Computed values

Calculations on Rb₃Fe₂O₃(PO₄) [Cm] with DFT-PBE yield a ΔE_f of -1.83 eV per atom.

Calculations on Mo₂ZnB₂ [Pmmn] with a learned potential, quasi-harmonic to first order, on a structure that the potential relaxed and DFT didn't yield an α_c (300 K, MLIP) of 11.7 10⁻⁶/K.

With r²SCAN, from the Fermi surface, we obtain for Ni₂GeP₅ [C2/m] a direction-averaged plasma frequency of 2.53 eV.

Calculations on RbSr₃AsSe₂ [P4/mmm] with vdW-DF-cx yield a calculated bandgap energy of 0.00 eV.